| formula | symmetry | functional | result |
|---|---|---|---|
| CaCN2 | R-3m | DFT-HSE06 | cell volume (hexagonal axes) 175.2 Å³; number of formula units Z 3; volume per atom 14.60 Å³ |
| MgPbTi2O6 | Pmm2 | DFT-PBEsol | cell volume 126.7 Å³; number of atoms in the cell 10 |
| RbTaO3 | Pm-3m | DFT-r2SCAN | cell volume 65.60 Å³; number of atoms in the cell 5; volume per atom 13.12 Å³ |
| Ga₂Fe₂YC | #123 | HISS | cell volume 79.03 Å³; number of atoms in the cell 6 |
| Cs3AgCa2F9 | C2/m | DFT-r2SCAN | cell volume 546.3 Å³; number of atoms in the cell 30; volume per atom 18.21 Å³ |
| AlIn₂SbAs₂ | #8 | PET-OMAD-S (machine-learned potential) | cell volume 338.6 Å³; number of formula units Z 2 |
| AuZrGe₂ | #129 | DFT-HSE06 | cell volume 144.1 Å³; number of formula units Z 2 |
| Ca3Ru2Ga2Si4 | Immm | DFT-r2SCAN | cell volume 422.6 Å³; number of formula units Z 2 |